Calculated properties

Compound  Space group  Case  Functional  Remark  Result
Mn₂FeB₂  P4/mbm, tetragonal  (100) facet, Fe termination above B  DFT-r2SCAN  -  vacuum work function 4.01 eV
TaTiMoP₃  R3, rhombohedral  -  DFT (LDA)  doubtful: it includes the strain energy of another functional's geometry  ΔE_f -1.02 eV/atom